{"compound": "tetragonal Fe5NiPt4", "space_group": "P4/mmm, No. 123", "method": "r2SCAN", "unit cell volume [Å³]": 134.1, "number of formula units Z": 1}
{"compound": "orthorhombic CGe2Te6", "space_group": "C222, No. 21", "method": "PBE", "cell volume V (18 atoms) [Å³]": 731.4}
{"compound": "r-BN", "method": "rev-vdW-DF2", "unit-cell volume (hexagonal axes, Z = 3) [Å³]": 53.19}
{"compound": "rhombohedral PS3Zn", "space_group": "R-3, No. 148", "method": "PBEsol+D3(BJ)", "unit-cell volume (hexagonal axes) [Å³]": 548.4, "number of formula units Z": 6}